First-principles data

r2SCAN+rVV10 run on CaNi4Zn (Cmmm) finished: unit cell volume = 164.3 Å³, number of atoms in the cell = 12
r2SCAN+U+rVV10 run on Cr2TaO6 (P21) finished: unit cell volume (Z = 2) = 185.6 Å³